Computed values

Within r2SCAN meta-GGA, Al2 Co1 Fe1 Pt2 Ti2 (P-4m2) is found to have an elastic shear modulus of 85.9 GPa, a modulus of elasticity of 223 GPa, a Poisson's ratio of 0.30, a ρ of 9.74 g cm⁻³, a modulus of hydrostatic compression of 183 GPa and a universal anisotropy index A^U of 0.71.
Within r2SCAN meta-GGA, the L12 TiPt<sub>3</sub> (110) surface (Pm-3m) (top layer a half-occupied layer of Pt, then TiPt) is found to have an isotropic part of the surface stress tensor (positive for tension) of 1.7 N/m.
Within r2SCAN with HSE06 band edges, silicon-site phosphorus in As4 Be2 Si1 Sn1 (I-4) (remark: further charges may be stable) is found to have an emission bandwidth at 300 K for hole capture by a center of charge 0 of 0.26 eV.
Within r2SCAN+rVV10, Im-3m Fe(110) on P-4m2 InGaAs2(100) [zincblende (110)] is found to have a shortest interfacial contact distance of 2.38 Å and an interface dipole Δ of 0.26 eV.
Within r2SCAN+rVV10, C<sub>7</sub>H<sub>12</sub>Cl<sub>2</sub>O (P-1) is found to have a number of 2p electrons per carbon atom in filled states of 2.9, an occupied C 2p band center relative to the valence band maximum of -4.59 eV, a number of 1s electrons per hydrogen atom in filled states of 0.7, an occupied H 1s band center relative to the valence band maximum of -4.81 eV, a number of 2p electrons per oxygen atom in filled states of 4.6 and an occupied O 2p band center relative to the valence band maximum of -3.28 eV.
Within PET-OMat-S (machine-learned potential), In1 Pd1 Pt1 Ti1 (F-43m) is found to have an average volume per atom of 16.9 A^3/atom.
Within r2SCAN meta-GGA, La<sub>2</sub>Hf<sub>2</sub>O<sub>7</sub> pyrochlore is found to have an E<sub>form</sub> of -3.85 eV atom⁻¹.
MgZrPd (P-62m) was studied in r2SCAN meta-GGA, where its lightness (L*) equals 82, its a* (CIELAB colour) equals 3, its b* value equals 7 and its chroma in the CIE L*a*b* colour space equals 8.
Cl2 N2 S3 (P2<sub>1</sub>) was studied in r2SCAN+rVV10, where its energy above the hull (EAH) equals 297 meV per atom, its cohesive energy (E<sub>coh</sub>) equals 2.93 eV atom⁻¹ and its ρ equals 2.21 g cm⁻³.
Within MACE-MPA-0 (machine-learned potential), Nb4 Ni1 (Fmmm) is found to have an E<sub>form</sub> of -0.05 eV atom⁻¹.
Ac1 Na3 O6 Tl2 (C2/m) was studied in r2SCAN meta-GGA, where its nearest-neighbour bond length d(Na–O) equals 2.30 Å, its nearest-neighbour bond length d(Tl–O) equals 2.30 Å and its nearest-neighbour bond length d(Ac–O) equals 2.48 Å.
kalininite (ZnCr<sub>2</sub>S<sub>4</sub>) was studied in r2SCAN meta-GGA, where its frequency of the highest phonon mode equals 399 1/cm, its ⟨ω<sub>ph</sub>⟩ equals 250 1/cm, its Debye temperature from the mean lattice vibrational frequency equals 480 K, its largest phonon band gap equals 0 1/cm, its ZPE equals 46.6 meV per atom and its c<sub>v</sub> at 298 K equals 0.514 J/(g K).